First-principles data

Compound & Symmetry & Theory & Result \\
\hline
Au1 Ga4 Ir1 Y2 & Amm2, no. 38 & r2SCAN & energy above hull (E_hull) 35 meV/atom; cohesive energy 4.57 eV atom⁻¹; DOS at EF 0.35 per eV per atom; γ_band 6.64 mJ/(mol K²); calculated density 9.46 g cm⁻³; heat of formation with spin-orbit effects included -0.806 eV atom⁻¹ \\
Sn1 Y1 & Cmcm, no. 63 & r2SCAN & energy above hull (E_hull) 0.0 meV/atom; cohesive energy 4.54 eV atom⁻¹; DOS at EF 0.53 per eV per atom; γ_band 2.48 mJ/(mol K²); calculated density 6.26 g cm⁻³; heat of formation with spin-orbit effects included -0.855 eV atom⁻¹ \\
Ca1 Cl6 Cu1 Tl2 & P4/mmm, no. 123 & r²SCAN+rVV10 & energy above hull (E_hull) 56 meV/atom; cohesive energy 3.42 eV atom⁻¹; DOS at EF 0.08 per eV per atom; γ_band 1.8 mJ/(mol K²); calculated density 4.61 g cm⁻³; heat of formation with spin-orbit effects included -1.493 eV atom⁻¹ \\
Sc4AuC2Bi & P-6m2 & r2SCAN & energy above hull (E_hull) 15 meV/atom; cohesive energy 5.37 eV atom⁻¹; DOS at EF 0.40 per eV per atom; γ_band 7.44 mJ/(mol K²); calculated density 7.11 g cm⁻³; heat of formation with spin-orbit effects included -0.739 eV atom⁻¹ \\
Ag2 In1 Rh1 Sc4 & R-3m, no. 166 & r2SCAN & energy above hull (E_hull) 17 meV/atom; cohesive energy 4.25 eV atom⁻¹; DOS at EF 0.65 per eV per atom; γ_band 12.32 mJ/(mol K²); calculated density 6.48 g cm⁻³ \\
C3 Sc2 Ti2 & C2/m, no. 12 & r2SCAN & energy above hull (E_hull) 50 meV/atom; cohesive energy 6.51 eV atom⁻¹; DOS at EF 0.43 per eV per atom; γ_band 7.14 mJ/(mol K²); calculated density 4.05 g cm⁻³ \\
Al1 Ga1 Sc1 & Pnma, no. 62 & r2SCAN & energy above hull (E_hull) 4 meV/atom; cohesive energy 4.07 eV atom⁻¹; DOS at EF 0.63 per eV per atom; γ_band 4.41 mJ/(mol K²); calculated density 4.36 g cm⁻³ \\
Al1 Au6 Mn2 & P42/mnm, no. 136 & r2SCAN & energy above hull (E_hull) 8 meV/atom; cohesive energy 3.70 eV atom⁻¹; DOS at EF 0.25 per eV per atom; γ_band 5.22 mJ/(mol K²); calculated density 14.6 g cm⁻³; heat of formation with spin-orbit effects included -0.312 eV atom⁻¹ \\